* Gd2CBr (R-3m): r2SCAN+rVV10 density 7.93 g/cm^3, atomisation energy per atom 5.58 eV per atom, density of states at the Fermi energy 0.234 per eV per atom
* BiSrRb (Pnma, #62): r2SCAN density 4.78 g/cm^3, atomisation energy per atom 2.49 eV per atom
* NiTi$_2$P$_2$ (Pnma, #62): r2SCAN density 5.23 g/cm^3, energy relative to competing phases 8 meV per atom, atomisation energy per atom 5.36 eV per atom, density of states at the Fermi energy 0.27 per eV per atom
* Mn$_2$CeSi$_2$ (I4/mmm, #139): PBE density 6.30 g/cm^3, energy relative to competing phases -38 meV per atom, atomisation energy per atom 4.83 eV per atom, density of states at the Fermi energy 0.35 per eV per atom
* Ra3Ac2O6 (P-3m1): r2SCAN density 8.74 g/cm^3, atomisation energy per atom 5.60 eV per atom
* RuCoO$_4$ (Cmmm, #65): r2SCAN+U density 6.50 g/cm^3, energy relative to competing phases 29 meV per atom, density of states at the Fermi energy 0.14 per eV per atom
* YbHO (F-43m): r2SCAN+rVV10 density 9.27 g/cm^3, energy relative to competing phases 2 meV per atom, atomisation energy per atom 4.74 eV per atom
* Ag2P2O7 (C2/m): r2SCAN density 4.65 g/cm^3, energy relative to competing phases 9 meV per atom, atomisation energy per atom 4.51 eV per atom
* VFe$_3$KO$_7$ (P3, #143): r2SCAN density 3.87 g/cm^3, atomisation energy per atom 5.26 eV per atom, density of states at the Fermi energy 0.252 per eV per atom
* Ni$_8$La$_2$P (Amm2, #38): r2SCAN density 8.13 g/cm^3, energy relative to competing phases 29 meV per atom, atomisation energy per atom 4.85 eV per atom, density of states at the Fermi energy 0.65 per eV per atom
* ordered ZnSe$_{0.5}$S$_{0.5}$ (P6$_3$mc, #186): r2SCAN density 4.75 g/cm^3, energy relative to competing phases 14 meV per atom, atomisation energy per atom 3.01 eV per atom
* Ga$_2$TlKCs (I4/mmm, #139): r2SCAN density 5.14 g/cm^3, atomisation energy per atom 2.05 eV per atom
* Heusler AlTiRu$_2$: r2SCAN density 8.30 g/cm^3, atomisation energy per atom 6.05 eV per atom, density of states at the Fermi energy 0.88 per eV per atom
* CuNiO$_5$S (C2/c, #15): r2SCAN+U density 4.48 g/cm^3
* LaLuHg2 (P4/mmm): PBE density 10.99 g/cm^3, energy relative to competing phases 2 meV per atom, atomisation energy per atom 2.67 eV per atom, density of states at the Fermi energy 0.95 per eV per atom
* Hg$_2$BaP$_2$ (P$\bar{3}$m1, #164): r2SCAN density 7.70 g/cm^3, energy relative to competing phases 116 meV per atom, atomisation energy per atom 2.44 eV per atom, density of states at the Fermi energy 0.03 per eV per atom
* Ga$_2$Na (Imma, #74): r2SCAN density 4.43 g/cm^3, atomisation energy per atom 2.45 eV per atom, density of states at the Fermi energy 0.40 per eV per atom
* CsTaTe3 (P63/mmc): r2SCAN+rVV10 density 6.50 g/cm^3, atomisation energy per atom 4.07 eV per atom, density of states at the Fermi energy 0.359 per eV per atom
* In$_4$CoMgLa (P4/mmm, #123): r2SCAN density 6.96 g/cm^3, atomisation energy per atom 3.12 eV per atom, density of states at the Fermi energy 0.47 per eV per atom
* Mn2SnO6 (P42/mnm): r2SCAN+U density 5.88 g/cm^3, energy relative to competing phases 45 meV per atom
* KYGeS₄ (P2₁): r2SCAN density 3.05 g/cm^3, energy relative to competing phases -19 meV per atom, atomisation energy per atom 4.40 eV per atom
* MnO (manganese monoxide) (P3, #143): r2SCAN+U density 4.36 g/cm^3, energy relative to competing phases 106 meV per atom; vs expt.: MnO (Fm-3m): density = 5.39 g/cm³ (single crystal, 298 K)
* Au$_2$Ca$_2$Cs (I4/mmm, #139): PBE density 5.96 g/cm^3, energy relative to competing phases 209 meV per atom, atomisation energy per atom 2.57 eV per atom, density of states at the Fermi energy 0.46 per eV per atom
* CuKS (Pnma, #62): r2SCAN+rVV10 density 2.61 g/cm^3, energy relative to competing phases 24 meV per atom, atomisation energy per atom 3.54 eV per atom
* CsSbBr$_6$ (C2/c, #15): r2SCAN density 4.25 g/cm^3, energy relative to competing phases -28 meV per atom, atomisation energy per atom 2.34 eV per atom
* BiAsO$_4$ (bismuth(III) arsenate) (I4$_1$/a, #88): vdW-DF-cx density 7.61 g/cm^3, energy relative to competing phases -150 meV per atom; vs expt.: density = 7.64 g/cm³ (tetrarooseveltite, scheelite type, from X-ray cell)
* MoCsF$_4$ (C2, #5): r2SCAN density 4.03 g/cm^3, atomisation energy per atom 4.40 eV per atom
* MoKF$_4$ (Cmcm, #63): r2SCAN density 3.46 g/cm^3, energy relative to competing phases 23 meV per atom, atomisation energy per atom 4.46 eV per atom
* VBO$_4$ (I4$_1$/amd, #141): r2SCAN density 4.39 g/cm^3, energy relative to competing phases 163 meV per atom, atomisation energy per atom 6.01 eV per atom
* Ni$_2$PrAs$_2$ (P4/nmm, #129): r2SCAN density 8.12 g/cm^3, density of states at the Fermi energy 0.36 per eV per atom
* PaRbO$_3$ (Pm$\bar{3}$m, #221): r2SCAN density 7.19 g/cm^3, atomisation energy per atom 6.49 eV per atom
* Ge$_3$N$_4$ (germanium(IV) nitride) (P6$_3$/mmc, #194): r2SCAN density 5.69 g/cm^3, energy relative to competing phases 301 meV per atom, atomisation energy per atom 4.26 eV per atom; vs expt.: Ge3N4 (hexagonal): density = 5.25 g/cm³ (powder, 298 K)